* MnRuPtGa (F-43m, No. 216): PBE conventional cell volume (16 atoms) 227.5 Å³, volume per atom 14.22 Å³
* LaCuOSe (P4/nmm, No. 129): PBEsol conventional cell volume 139.4 Å³, number of atoms in the cell 8
* InAlN2 (P3m1, No. 156): PBE conventional cell volume (4 atoms) 53.58 Å³
* KSbN2O8 (R-3): PBE conventional cell volume (hexagonal axes) 443.6 Å³, number of atoms in the cell 36, volume per atom 12.32 Å³